Computed values

Calculations on AuAlSSe [I212121] (fixed AgAlSSe cell) with HSE06 yield a calculated smallest valence-to-conduction band gap at the same k-point of 1.540 eV.

With PBEsol, we obtain for LuYTl2Te3S [Pm] a calculated smallest valence-to-conduction band gap at the same k-point of 0.846 eV.